Within r2SCAN-L, AlNb2W (space group Fm-3m) is found to have a volume of the unit cell of 270.8 Å³ and a number of atoms in the cell of 16.
Within HSEsol, NaCl-type NTh is found to have a volume of the unit cell (8 atoms) of 133.9 Å³.
Within r2SCAN, PtRhSb2 (space group P-3m1) is found to have a volume of the unit cell of 79.72 Å³, a number of atoms in the cell of 4 and a volume per atom of 19.93 Å³.
Within PBE, AuGe2Zn (space group Pmn21) is found to have a volume of the unit cell of 151.0 Å³ and a number of atoms in the cell of 8.
Within PBEsol, Ruddlesden-Popper Ba2O4Zr is found to have a volume of the unit cell of 232.1 Å³, a number of formula units Z of 2 and a volume per atom of 16.58 Å³.
Zn3MnS4 (space group Pmc21) was studied in r2SCAN, where its volume of the unit cell equals 320.6 Å³ and its number of formula units Z equals 2.
Co2FeNi (space group I-4m2) was studied in EAM (force field), where its volume of the unit cell equals 89.56 Å³, its number of formula units Z equals 2 and its volume per atom equals 11.19 Å³.
MgMn2O4 (space group I41/a) was studied in r2SCAN+U, where its volume of the unit cell equals 302.7 Å³ and its number of formula units Z equals 4.
Al2Cu (space group Pmmm) was studied in EAM (force field), where its volume of the unit cell equals 82.86 Å³ and its number of atoms in the cell equals 6.
LuY7O12 (space group I212121) was studied in r2SCAN, where its volume of the unit cell (80 atoms) equals 1184 Å³.
Within MACE-MPA-0 (machine-learned potential), Al2CN3O2Ti8 (space group Cm) is found to have a volume of the unit cell of 366.9 Å³, a number of atoms in the cell of 32 and a volume per atom of 11.47 Å³.
Within PBE+U, Cr4FeLi5O10 (space group R-3m) is found to have a volume of the unit cell (hexagonal axes, 60 atoms) of 555.6 Å³ and a volume per atom of 9.260 Å³.
BaO6SrZr2 (space group Amm2) was studied in PBEsol, where its volume of the unit cell (20 atoms) equals 287.8 Å³ and its volume per atom equals 14.39 Å³.
Er2O5S2Ti2 (space group I4/mmm) was studied in r2SCAN, where its volume of the unit cell (22 atoms) equals 320.3 Å³ and its volume per atom equals 14.56 Å³.
LiMgAg2Au3 (space group C2) was studied in N12, where its volume of the unit cell equals 255.5 Å³ and its number of atoms in the cell equals 14.
rutile-type Br2Ca (space group P42/mnm) was studied in WC, where its volume of the unit cell (Z = 2) equals 198.5 Å³.
CdMgSSe (space group Cm) was studied in r2SCAN, where its volume of the unit cell (24 atoms) equals 617.0 Å³.
Co3Fe8Ni (space group C2/m) was studied in MEAM (force field), where its volume of the unit cell (Z = 2) equals 279.1 Å³ and its volume per atom equals 11.63 Å³.
Within r2SCAN, NiAs-type RhBi (space group P63/mmc) is found to have a volume of the unit cell (Z = 2) of 84.05 Å³.
Within HSE06, Ca2AlNbO6 (space group P21/c) is found to have a volume of the unit cell of 220.4 Å³ and a number of formula units Z of 2.
AcFeGe2 (space group Cmcm) was studied in r2SCAN, where its volume of the unit cell (16 atoms) equals 349.6 Å³.
Within r2SCAN+rVV10, Cl4H5P (space group Cm) is found to have a volume of the unit cell (20 atoms) of 346.2 Å³.
CHoRu2Si (space group Cmcm) was studied in r2SCAN, where its volume of the unit cell (20 atoms) equals 296.0 Å³.
CsCl-type LiTl was studied in r2SCAN, where its volume of the unit cell (Z = 1) equals 40.94 Å³.
Ba2O7Sb2 (space group Imma) was studied in MACE-MPA-0 (machine-learned potential), where its volume of the unit cell (Z = 4) equals 678.0 Å³.
Within r2SCAN+D3(BJ), trigonal Se (space group P3121) (remark: doubtful: it relaxed to a cell whose proportions differ from the given one's by over 8%) is found to have a volume of the unit cell (3 atoms) of 81.36 Å³.
Al3BN4 (space group P-43m) was studied in PBE+D3(BJ), where its volume of the unit cell equals 73.96 Å³ and its number of atoms in the cell equals 8.
Within PET-OMat-S (machine-learned potential), 1T-RhTe2 is found to have a volume of the unit cell (3 atoms) of 74.19 Å³.
Within PET-OMat-S+D3(BJ) (machine-learned potential), BiC2Nb (space group R3m) is found to have a volume of the unit cell (hexagonal axes, 12 atoms) of 217.9 Å³.
Within LDA, MoSnS2Se2 (space group C2/m) is found to have a volume of the unit cell of 247.7 Å³, a number of atoms in the cell of 12 and a volume per atom of 20.64 Å³.
Within PBE+D3(BJ), SSeZr (space group P-3m1) is found to have a volume of the unit cell (Z = 2) of 138.5 Å³ and a volume per atom of 23.08 Å³.
Within PBEsol, Br3In6N (space group Fm-3m) is found to have a volume of the unit cell (40 atoms) of 1254 Å³.